Calculated properties

crystal	space group	theory	result
C₄₉H₂₆	P1	r2SCAN+rVV10 shifted to the HSE06 gap	long-wavelength refractive index 2.11; high-frequency dielectric constant 4.45; refractive index at 589 nm 2.46; optical birefringence (λ → ∞) 0.885; double refraction for 589 nm light 1.415; energy at which direct absorption first reaches 1 per micrometre 2.10 eV
CaMnO(BO₃)	Pnma	r2SCAN+U shifted to the HSE06 gap	long-wavelength refractive index 1.88; high-frequency dielectric constant 3.52; refractive index at 589 nm 1.92; optical birefringence (λ → ∞) 0.140; double refraction for 589 nm light 0.160; Abbe's number 27
Bi₃BO₆	Pnma	r2SCAN shifted to the HSE06 gap + spin-orbit coupling	long-wavelength refractive index 2.36; high-frequency dielectric constant 5.55; refractive index at 589 nm 2.50; optical birefringence (λ → ∞) 0.105; double refraction for 589 nm light 0.133; Abbe's number 11
C₁₄H₁₀ClN₃S₂	P2₁	r2SCAN+rVV10 shifted to the HSE06 gap	long-wavelength refractive index 1.87; high-frequency dielectric constant 3.50; refractive index at 589 nm 1.94; optical birefringence (λ → ∞) 0.184; double refraction for 589 nm light 0.210; Abbe's number 18
CsS2	I-42d	r2SCAN+rVV10 shifted to the HSE06 gap	long-wavelength refractive index 1.92; high-frequency dielectric constant 3.70; refractive index at 589 nm 2.00; optical birefringence (λ → ∞) 0.188; double refraction for 589 nm light 0.230; Abbe's number 15
Ba₂SrReO₆	R3̄	r2SCAN shifted to the HSE06 gap	long-wavelength refractive index 2.77; high-frequency dielectric constant 7.67; optical birefringence (λ → ∞) 0.301; double refraction for 589 nm light 0.344; energy at which direct absorption first reaches 1 per micrometre 1.41 eV; calculated absorption onset energy minus bandgap 0.11 eV
Ga₂VMoO₆	C2/c	r2SCAN+U shifted to the HSE06 gap	long-wavelength refractive index 2.02; high-frequency dielectric constant 4.07; refractive index at 589 nm 2.13; optical birefringence (λ → ∞) 0.074; double refraction for 589 nm light 0.186; energy at which direct absorption first reaches 1 per micrometre 2.32 eV
BaPb4S5	Immm	r2SCAN shifted to the HSE06 gap + spin-orbit coupling	long-wavelength refractive index 3.48; high-frequency dielectric constant 12.1; refractive index at 589 nm 4.29; optical birefringence (λ → ∞) 0.204; double refraction for 589 nm light 0.497; energy at which direct absorption first reaches 1 per micrometre 1.09 eV
AcAg₂BS₄	I222	r2SCAN shifted to the HSE06 gap	long-wavelength refractive index 2.59; high-frequency dielectric constant 6.69; refractive index at 589 nm 2.77; optical birefringence (λ → ∞) 0.125; double refraction for 589 nm light 0.162; energy at which direct absorption first reaches 1 per micrometre 2.75 eV
CaGa₂Cl₈	C2/m	r2SCAN+rVV10 shifted to the HSE06 gap	long-wavelength refractive index 1.69; high-frequency dielectric constant 2.86; refractive index at 589 nm 1.71; optical birefringence (λ → ∞) 0.047; double refraction for 589 nm light 0.050; Abbe's number 43
C12H36Cl3CrO6S6	R-3	r2SCAN+rVV10 shifted to the HSE06 gap	long-wavelength refractive index 1.66; high-frequency dielectric constant 2.76; refractive index at 589 nm 1.68; optical birefringence (λ → ∞) 0.010; double refraction for 589 nm light 0.010; Abbe's number 47
Gd₆NiCl₁₀	P1̄	r2SCAN+rVV10 shifted to the HSE06 gap	long-wavelength refractive index 2.65; high-frequency dielectric constant 7.01; refractive index at 589 nm 1.36; optical birefringence (λ → ∞) 0.238; double refraction for 589 nm light 0.322; energy at which direct absorption first reaches 1 per micrometre 1.04 eV
NaCuF₄	P2₁/c	r2SCAN shifted to the HSE06 gap	long-wavelength refractive index 1.66; high-frequency dielectric constant 2.74; refractive index at 589 nm 1.71; optical birefringence (λ → ∞) 0.256; double refraction for 589 nm light 0.280; Abbe's number 14
AcCuIO₆	C2	r2SCAN shifted to the HSE06 gap	long-wavelength refractive index 1.85; high-frequency dielectric constant 3.43; refractive index at 589 nm 1.88; optical birefringence (λ → ∞) 0.079; double refraction for 589 nm light 0.095; Abbe's number 35
CsAg3Se2	P-3m1	r2SCAN+rVV10 shifted to the HSE06 gap	long-wavelength refractive index 2.29; high-frequency dielectric constant 5.23; refractive index at 589 nm 2.46; optical birefringence (λ → ∞) 0.055; double refraction for 589 nm light 0.108; Abbe's number 8.8
LiTlPtF₆	P3̄1c	r2SCAN shifted to the HSE06 gap	long-wavelength refractive index 1.68; high-frequency dielectric constant 2.81; refractive index at 589 nm 1.71; optical birefringence (λ → ∞) 0.013; double refraction for 589 nm light 0.018; Abbe's number 28
UTe₂I₂	C2/m	r2SCAN+rVV10 shifted to the HSE06 gap	long-wavelength refractive index 2.68; high-frequency dielectric constant 7.19; refractive index at 589 nm 2.81; optical birefringence (λ → ∞) 0.360; double refraction for 589 nm light 0.978; energy at which direct absorption first reaches 1 per micrometre 1.59 eV
Bi4HgSeS6	C2/m	r2SCAN shifted to the HSE06 gap + spin-orbit coupling	long-wavelength refractive index 3.77; high-frequency dielectric constant 14.2; refractive index at 589 nm 4.42; optical birefringence (λ → ∞) 0.590; double refraction for 589 nm light 0.411; energy at which direct absorption first reaches 1 per micrometre 0.99 eV
K₂MnZr₂S₆	C2/m	r2SCAN+rVV10 shifted to the HSE06 gap	long-wavelength refractive index 2.41; high-frequency dielectric constant 5.79; refractive index at 589 nm 2.69; optical birefringence (λ → ∞) 0.297; double refraction for 589 nm light 0.551; energy at which direct absorption first reaches 1 per micrometre 2.29 eV
SrSiF₆ (strontium fluorosilicate)	Fm3̄m	r2SCAN shifted to the HSE06 gap	long-wavelength refractive index 1.32; high-frequency dielectric constant 1.73; refractive index at 589 nm 1.32; Abbe's number 130; energy at which direct absorption first reaches 1 per micrometre 10.19 eV; calculated absorption onset energy minus bandgap 0.87 eV
AgMg2AlTe4	I-42m	r2SCAN+rVV10 shifted to the HSE06 gap	long-wavelength refractive index 2.47; high-frequency dielectric constant 6.10; refractive index at 589 nm 2.67; optical birefringence (λ → ∞) 0.035; double refraction for 589 nm light 0.047; energy at which direct absorption first reaches 1 per micrometre 2.79 eV
SnSeS	P6₃mc	r2SCAN+rVV10 shifted to the HSE06 gap	long-wavelength refractive index 2.86; high-frequency dielectric constant 8.17; refractive index at 589 nm 3.31; optical birefringence (λ → ∞) 0.103; double refraction for 589 nm light 0.076; energy at which direct absorption first reaches 1 per micrometre 2.14 eV
NaBaScCl₆	P3̄1c	r2SCAN+rVV10 shifted to the HSE06 gap	long-wavelength refractive index 1.69; high-frequency dielectric constant 2.85; refractive index at 589 nm 1.72; optical birefringence (λ → ∞) 0.001; double refraction for 589 nm light 0.001; Abbe's number 37
Li₂BeI₄	I4̄2m	r2SCAN+rVV10 shifted to the HSE06 gap	long-wavelength refractive index 1.89; high-frequency dielectric constant 3.56; refractive index at 589 nm 1.93; optical birefringence (λ → ∞) 0.002; double refraction for 589 nm light 0.002; Abbe's number 28